Calculations on triclinic LaYScAlO₆ (space group P1̄, No. 2) with r2SCAN yield a density ρ of 5.61 g/cc, an energy above the convex hull of competing phases of 45 meV/atom and a cohesive energy per atom of 6.97 eV/atom.

With r2SCAN, we obtain for triclinic SrNdGaGeO₆ (space group P1̄, No. 2) a density ρ of 6.92 g/cc.

Calculations on rhombohedral ThNiCu₂ (space group R3̄m, No. 166) with r2SCAN yield a density ρ of 10.93 g/cc, an energy above the convex hull of competing phases of 86 meV/atom, a cohesive energy per atom of 4.76 eV/atom and a density of states at the Fermi energy of 0.71 per eV per atom.

With r2SCAN, we obtain for amorphous Fe67B33 (remark: a learned potential made the glass) a density ρ of 7.070 g/cc, an average atomic coordination of 11.805, a mean bond length of 2.386 Å and an energy of formation from the elements of -0.030 eV/atom.

Calculations on Al₀.₂₉Si₀.₂₈Y₀.₂₆Ta₀.₁₇O₁.₈₁ glass with a learned potential yield a density ρ of 4.358 g/cc, a number density of 74.838 atoms/nm³ and an average cation coordination number of 5.074.

Calculations on monoclinic Ba₅AuTa₂₄O₆₆ (space group C2, No. 5) with r2SCAN yield a density ρ of 8.09 g/cc, an energy above the convex hull of competing phases of 24 meV/atom and a cohesive energy per atom of 7.18 eV/atom.

Calculations on cubic Co₂AlGe (space group Fm3̄m, No. 225) with r2SCAN yield a density ρ of 7.85 g/cc, an energy above the convex hull of competing phases of 56 meV/atom, a cohesive energy per atom of 4.50 eV/atom and a density of states at the Fermi energy of 0.27 per eV per atom.

With r2SCAN+rVV10, we obtain for hafnium lutetium silicon oxynitride glass (Lu/(Hf+Lu+Si) = 0.39, Si/(Hf+Lu+Si) = 0.11, N/(N+O) = 0.13) (remark: a learned potential made the glass) a density ρ of 8.92 g/cc.

Calculations on MgBrI (space group P63mc) (at 4 GPa) with rev-vdW-DF2 yield a density ρ of 4.805 g/cc, an average nearest-neighbour interatomic distance of 2.719 Å and an average distance from the Mg site to its 6 nearest neighbors of 2.746 Å.

With r2SCAN, we obtain for hexagonal Nb₂V₃Si (space group P6₃/mmc, No. 194) a density ρ of 6.93 g/cc, an energy above the convex hull of competing phases of 30 meV/atom, a cohesive energy per atom of 5.62 eV/atom and a density of states at the Fermi energy of 0.82 per eV per atom.

With r2SCAN, we obtain for orthorhombic ReFeB (space group Pnma, No. 62) a density ρ of 13.56 g/cc, an energy above the convex hull of competing phases of 55 meV/atom, a cohesive energy per atom of 6.34 eV/atom and a density of states at the Fermi energy of 0.44 per eV per atom.

Calculations on monoclinic Sn₄Se₃S₅ (space group Cm, No. 8) with rVV10 yield a density ρ of 4.844 g/cc, an average nearest-neighbour interatomic distance of 2.668 Å, a unit-cell parameter a of 13.20 Å, a cell length b of 7.627 Å, a c of 5.940 Å and a conventional unit cell angle β of 90.36 °.

With r2SCAN, we obtain for cubic ScCuZn₂ (space group Fm3̄m, No. 225) a density ρ of 6.674 g/cc, an average nearest-neighbour interatomic distance of 2.684 Å, a unit-cell parameter a of 6.198 Å and an average distance from the Cu site to its 12 nearest neighbors of 2.822 Å.

With r2SCAN+rVV10, we obtain for silicon zirconium aluminum oxynitride glass (Zr/(Si+Zr+Al) = 0.24, Al/(Si+Zr+Al) = 0.2, N/(N+O) = 0.1) (remark: a learned potential made the glass) a density ρ of 3.22 g/cc.

With r2SCAN, we obtain for tetragonal Ag₂CuGeTe₄ (space group I4̄2m, No. 121) a density ρ of 6.106 g/cc, an average nearest-neighbour interatomic distance of 2.622 Å, a unit-cell parameter a of 5.991 Å, a c of 13.06 Å and an average distance from the Cu site to its 4 nearest neighbors of 2.566 Å.

Calculations on hexagonal KBa₃N (space group P6₃/mmc, No. 194) with r2SCAN yield a density ρ of 2.99 g/cc, an energy above the convex hull of competing phases of 30 meV/atom, a cohesive energy per atom of 2.68 eV/atom and a density of states at the Fermi energy of 0.69 per eV per atom.

With r2SCAN+rVV10, we obtain for In11Se16 (space group P3m1) (no spin) a density ρ of 5.50 g/cc, a cohesive energy per atom of 3.30 eV/atom and a density of states at the Fermi energy of 0.14 per eV per atom.

With r2SCAN, we obtain for tetragonal Ba₈LaYN₁₀ (space group P4, No. 75) a density ρ of 5.759 g/cc, an average nearest-neighbour interatomic distance of 2.482 Å, a unit-cell parameter a of 8.450 Å, a c of 5.921 Å and an average first-shell bond length around the N site of 2.725 Å.

Calculations on tetragonal Cu₃Zn₃In (space group P4/nmm, No. 129) with r2SCAN yield a density ρ of 8.32 g/cc, an energy above the convex hull of competing phases of 31 meV/atom, a cohesive energy per atom of 2.72 eV/atom and a density of states at the Fermi energy of 0.26 per eV per atom.

Calculations on monoclinic Ba₂Pt₅Hg (space group P2/m, No. 10) with r2SCAN yield a density ρ of 11.85 g/cc, an energy above the convex hull of competing phases of 50 meV/atom, a cohesive energy per atom of 4.75 eV/atom and a density of states at the Fermi energy of 0.43 per eV per atom.

Calculations on FeHfCl6 (space group C2/c) with r2SCAN+U+rVV10 yield a density ρ of 3.74 g/cc.

With r2SCAN, we obtain for monoclinic BaSn₂Bi (space group Cm, No. 8) a density ρ of 7.26 g/cc, an energy above the convex hull of competing phases of 60 meV/atom, a cohesive energy per atom of 3.21 eV/atom and a density of states at the Fermi energy of 0.46 per eV per atom.

With r2SCAN+rVV10, we obtain for Al₀.₄₈Ge₀.₄Zr₀.₁₂O₁.₇₆ glass (remark: a learned potential made the glass) a density ρ of 4.12 g/cc.

With r2SCAN+rVV10, we obtain for amorphous In33Ga26Sn22Zn19 oxide (remark: a learned potential made the glass) a density ρ of 6.22 g/cc.